Phosphorus at an interstitial site (P_i) in zinc-blende GeSi [F-43m, no. 216] was studied in r2SCAN with HSE06 band edges, where its emission peak if radiative (hole capture at charge -1) equals 0.45 eV.